First-principles data

ScGaN2 (P4/mmm) by PBEsol => unit cell volume 42.11 Å³, number of formula units Z 1
Ta3GaC2 (P63/mmc) by r2SCAN+SOC => unit-cell volume (12 atoms) 157.2 Å³, volume per atom 13.10 Å³
CsCrCl3 (cesium chromium trichloride) (Pm-3m) by PBE => cell volume (Z = 1) 131.0 Å³, volume per atom 26.19 Å³
Te4Bi3AsSe2 (Cm) by rVV10 => volume of the conventional unit cell 652.2 Å³, number of atoms in the cell 20
KGeIF2 (P21/m) by r²SCAN => cell volume 277.6 Å³, number of atoms in the cell 10, volume per atom 27.76 Å³
In6P2As3Sb (P3m1) by PBEsol => cell volume V (12 atoms) 338.9 Å³, volume per atom 28.24 Å³
Na5InO4 (P-42m) by r²SCAN => unit-cell volume (Z = 1) 146.7 Å³, volume per atom 14.67 Å³
CuIn3As2S2 (P-4m2) by TM => cell volume V (Z = 1) 195.0 Å³
Hf2Ti2BiSb (I4mm) by PBEsol => cell volume V (Z = 2) 242.5 Å³
Ti10Ga3PbSnC6 (P3m1) by PBEsol => unit-cell volume (21 atoms) 286.2 Å³, volume per atom 13.63 Å³
MoNi4Cu2 (Cmmm) by r²SCAN => unit-cell volume 161.1 Å³, number of formula units Z 2
Zn6Te5Se (I222) by Stillinger-Weber (force field) (remark: doubtful: it relaxed to a cell whose proportions differ from the given one's by over 8%) => unit cell volume (24 atoms) 628.9 Å³, volume per atom 26.20 Å³